Computed values

hexagonal Hf$_6$PtP$_2$ (hafnium platinum phosphide) (P$\bar{6}$2m, No. 189) | r2SCAN | volume of the conventional unit cell 167.3 Å³ | number of formula units Z 1
cubic Rb$_2$SrCdCl$_6$ (rubidium strontium cadmium chloride) (Fm$\bar{3}$m, No. 225) | r²SCAN+D3(BJ) | unit-cell volume 1253 Å³ | number of atoms in the cell 40 | volume per atom 31.34 Å³
tetragonal intermetallic Ni$_3$Cu (I4/mmm, No. 139) | PET-OMat-S (machine-learned potential) | cell volume (8 atoms) 87.73 Å³
Tl2Mg2Te3 (P-3m1) | r²SCAN+rVV10 | unit cell volume (7 atoms) 227.8 Å³
triclinic Zn$_2$Sn$_3$Ta$_2$O$_{13}$ (zinc tin tantalum oxide) (P$\bar{1}$, No. 2) | r2SCAN | cell volume (Z = 2) 469.2 Å³ | volume per atom 11.73 Å³
monoclinic intermetallic Y$_4$CoAg (C2/c, No. 15) | r2SCAN | cell volume (24 atoms) 626.6 Å³
trigonal Ga$_6$N$_3$P$_2$As (P3m1, No. 156) | LDA | cell volume (12 atoms) 186.9 Å³
orthorhombic intermetallic NbRu$_5$ (Cmmm, No. 65) | r2SCAN | unit cell volume (12 atoms) 171.7 Å³ | volume per atom 14.31 Å³
cubic indium fluoride (Pm$\bar{3}$m, No. 221) | PBE | cell volume 73.04 Å³ | number of atoms in the cell 4 | volume per atom 18.26 Å³
hexagonal NbRuGe (niobium ruthenium germanide) (P$\bar{6}$m2, No. 187) | PET-OMAD-S (machine-learned potential) | unit cell volume (3 atoms) 45.21 Å³
trigonal Ba$_6$CaNi$_2$W$_3$O$_{18}$ (P$\bar{3}$m1, No. 164) | r²SCAN+U | cell volume V 412.8 Å³ | number of atoms in the cell 30
tetragonal intermetallic Pb$_2$CdBi$_2$ (I4/mmm, No. 139) | HSE06 (remark: doubtful: it relaxed to a cell whose proportions differ from the given one's by over 8%) | cell volume (10 atoms) 370.8 Å³ | volume per atom 37.08 Å³